r²SCAN+rVV10 shifted to the HSE06 gap predicts that BaCd₃Br₈ (#166) has a n_∞ of 1.93, an electronic part of the relative permittivity (ε_el) of 3.72, a refractive index at 589 nm of 1.98, a birefringence in the long-wavelength limit of 0.035, a refractive-index anisotropy at 589 nm of 0.035 and a ν_d of 24.

r2SCAN predicts that NdNi2P2 (I4/mmm) has a g(E_F) of 0.34 per eV per atom.

r²SCAN+rVV10 predicts that Cs(100)/LaP(100) has a closest atomic contact across the interface of 3.77 Å and an interface dipole (ID) of -1.38 eV.

r2SCAN gives BaLa4Ti4O15 (P3c1) a magnetic moment per atom of 0.00 μB/atom.

r2SCAN predicts that PbZrO₄ (#109) (T/K = 300) has a κ_L along a of 9.6 W m-1 K-1, a lattice thermal conductivity κ_l in the b direction of 9.6 W m-1 K-1 and a c-axis phonon thermal conductivity k_ph of 11 W m-1 K-1.

r2SCAN predicts that Ta2Nb6Mo (P-1) has a volume per atom of 17.7 Å3/atom.

r2SCAN gives CaMgAgGe₂ (#119) a modulus of elasticity in shear of 38.0 GPa, a Young's modulus (Y) of 95.1 GPa, a Poisson ratio of 0.25, a theoretical density of 5.05 g/cm3, a bulk modulus (K) of 63.0 GPa and a universal elastic anisotropy (A_U) of 0.23.

r2SCAN predicts that MnAu₅Zn₄ (#123) has a resistivity × MFP, worst axis of 12.8 ×10⁻¹⁶ Ω m² and a spin polarization P of the electric current of 18 %.

r²SCAN+U predicts that LaTiO₃ (lanthanum titanium trioxide) (#167) has a shortest Ti–O distance of 2.04 Å and a shortest La–O distance of 2.41 Å.

r²SCAN+rVV10 gives amorphous Zr54La27Ti19 oxide (remark: a learned potential made the glass) a mass per unit volume of 5.42 g/cm3.

r2SCAN predicts that Sc₂W₃O₁₂ (scandium tungstate) (#13) has a mean atoms-in-molecules (AIM) charge on Sc of 2.18 e, a mean atoms-in-molecules (AIM) charge on W of 3.11 e and a mean atoms-in-molecules (AIM) charge on O of -1.14 e.

SG4 gives BaIn₂ (#191) a C13 of 25.21 GPa, a C33 of 23.97 GPa, a C44 of 29.96 GPa, a Poisson's ratio ν_H in the Hill approximation of 0.221, an isotropic aggregate V_P of 3.006 km s⁻¹ and a polycrystalline transverse sound velocity of 1.800 km s⁻¹.

r2SCAN predicts that Zr3Ir on amorphous SiO2 (remark: a learned potential made the glass) has a metal gate effective work function of 3.547 eV, a separated-electrode WF of 3.257 eV and an unrelaxed interfacial separation energy per unit area of 3.019 J/m².

r²SCAN+U predicts that MnCrO₄ (manganese chromate) (#63) has a bulk elastic modulus of 63 GPa.

r2SCAN predicts that Ag2HgSF2 (Cmcm) has an Ag 4d electron count per atom (filled states) of 9.8, a normalized first moment of the occupied Ag 4d projected density of states about the VBM of -2.44 eV, a Hg 5d electron count per atom (filled states) of 9.9, a normalized first moment of the occupied Hg 5d projected density of states about the VBM of -6.23 eV, a S 3p electron count per atom (filled states) of 4.8 and a normalized first moment of the occupied S 3p projected density of states about the VBM of -3.24 eV.

r²SCAN+rVV10 gives Cs₃Y₂PaS₆ (#12) a plasma energy of 1.49 eV, a Fermi-surface rms average of v_F of 2.33 ×10⁵ m/s, a ρλ of 55.5 ×10⁻¹⁶ Ω m², a smallest intraband plasma frequency of 1.13 eV, a Drude plasma energy (maximum over directions) of 1.65 eV and a ρ × λ (best axis) of 45.7 ×10⁻¹⁶ Ω m².